DFT results

| Compound | Space group | Functional | Mobility of electrons from a full-matrix-element calculation [cm2/V·s] |
|---|---|---|---|
| Cu2InBSe4 | I-4 | full matrix elements in PBEsol, on HSE06's bands | 1300 |